{"formula": "GaInZnOx glass (Ga:In:Zn = 52:39:9)", "xc": "r²SCAN", "remark": "a learned potential made the glass", "static relative permittivity": 13.909}
{"formula": "amorphous Ti59Hf41 oxide", "xc": "r²SCAN", "remark": "a learned potential made the glass", "static relative permittivity": 23.851}
{"formula": "gallium indium oxide glass (In/(Ga+In) = 0.45)", "xc": "r²SCAN", "remark": "a learned potential made the glass", "static relative permittivity": 13.6}
{"formula": "silicon-boron-nitrogen-hydrogen glass (26 at.% Si, 31 at.% B, 13 at.% N and 30 at.% H, mass density 1.733 g cm⁻³)", "xc": "r²SCAN", "remark": "a learned potential made the glass", "static relative permittivity": 8.737}
{"formula": "Si0.53Zn0.38B0.09O1.58 glass", "xc": "r²SCAN", "remark": "a learned potential made the glass", "static relative permittivity": 6.218}
{"formula": "amorphous Al50Si50 oxynitride with 47% N", "xc": "r²SCAN", "remark": "a learned potential made the glass", "static relative permittivity": 8.507}
{"formula": "amorphous Ta89Si11 oxide", "xc": "r²SCAN", "remark": "a learned potential made the glass", "static relative permittivity": 16.590}
{"formula": "Hf0.84Al0.16O1.92 glass", "xc": "r²SCAN", "remark": "a learned potential made the glass", "static relative permittivity": 16.964}
{"formula": "Te0.42Ge0.33As0.25 glass", "xc": "r²SCAN", "remark": "a learned potential made the glass", "static relative permittivity": 24.012}
{"formula": "Hf0.76Si0.17Al0.07O1.96 glass", "xc": "r²SCAN", "remark": "a learned potential made the glass", "static relative permittivity": 14.8}
{"formula": "Si0.39Ca0.37B0.24O1.51 glass", "xc": "r²SCAN", "remark": "a learned potential made the glass", "static relative permittivity": 7.490}
{"formula": "amorphous Hf39La35Zr26 oxynitride with 43% N", "xc": "r²SCAN", "remark": "a learned potential made the glass", "static relative permittivity": 26.211}
{"formula": "Se0.54As0.25Te0.21 glass", "xc": "r²SCAN", "remark": "a learned potential made the glass", "static relative permittivity": 15.8}
{"formula": "amorphous Hf33La30Al29Si8 oxide", "xc": "r²SCAN", "remark": "a learned potential made the glass", "static relative permittivity": 16.922}